Calculated properties

| Compound | Space group | Theory | Result |
|---|---|---|---|
| Nb4VCu5 | P4/mmm | SevenNet-l3i5 (machine-learned potential) | unit cell volume 145.6 Å³; number of formula units Z 1; volume per atom 14.56 Å³ |
| LiAlF4 (lithium tetrafluoroaluminate) | I-4m2 | r²SCAN | cell volume 131.6 Å³; number of formula units Z 2 |
| Sr2SbVO6 | Pm | revPBE | cell volume V (Z = 1) 168.7 Å³ |
| SrSmCuS3 | Pnma | r²SCAN | unit cell volume (24 atoms) 541.7 Å³; volume per atom 22.57 Å³ |